Computed values

According to r²SCAN with HSE06 band edges, Ti vacancy in Pb3ZrTi2O9 (space group Cm) (site 2a at 0.65 0 0.17, in the growth that favours it most) (remark: further charges may be stable) has a formation energy with Fermi level at valence band top (charge +1) of 4.81 eV, a formation energy with Fermi level at valence band top (charge 0) of 5.10 eV, a formation energy with Fermi level at valence band top (charge -1) of 5.95 eV, a formation energy with Fermi level at valence band top (charge -2) of 6.55 eV and a formation energy with Fermi level at valence band top (charge -4) of 7.29 eV.

According to r²SCAN+rVV10 with HSE06 band edges, a vacancy on the O sublattice in alpha-V2O5 (space group Pmmn) (site 4e at 0.25 0.1 0.49) (remark: further charges may be stable) has a transition level above valence band (+2/+1) of 2.47 eV and a transition level below conduction band (+2/+1) of 0.79 eV.

At the PBEsol level, monoclinic GaAlIn2S4 (space group C2) shows a mean distance from Al to its 4 nearest neighbours of 2.273 Å and a mean distance from Ga to its 4 nearest neighbours of 2.287 Å.

At the r2SCAN level, orthorhombic ZnCoY (space group Pnma) shows an electrons per atom (filled shells, Y 4d) of 2.4, a band centre from the Fermi level (filled shells, Y 4d) of -2.00 eV, an electrons per atom (filled shells, Co 3d) of 7.9, a band centre from the Fermi level (filled shells, Co 3d) of -1.90 eV, an electrons per atom (filled shells, Zn 3d) of 9.9 and a band centre from the Fermi level (filled shells, Zn 3d) of -7.22 eV.

At the r2SCAN level, hexagonal Sn3La5O (space group P63/mcm) shows a nearest neighbours (La–O) of 2.70 Å and a nearest neighbours (La–Sn) of 3.27 Å.

At the r²SCAN+rVV10 with HSE06 band edges level, a substitutional I impurity at the Te site in monoclinic TiGeTe6 (space group C2/m) (site 4i at 0.35 0 0.98, in the growth that favours it most) shows a formation energy with Fermi level at valence band top (charge +1) of 0.72 eV, a formation energy with Fermi level at valence band top (charge 0) of 1.28 eV and a formation energy with Fermi level at valence band top (charge -1) of 1.84 eV.

At the SCAN level, tetragonal Ti2HfMgC (space group P4/mmm) shows a density of states within about 0.4 eV of the Fermi level of 0.577 states/eV per atom.

At the r2SCAN level, a neutral Mg-on-Eu antisite in EuMg2Sb2 (space group P-3m1) (30-atom cell, from the pure elements) shows a formation energy of 2.44 eV.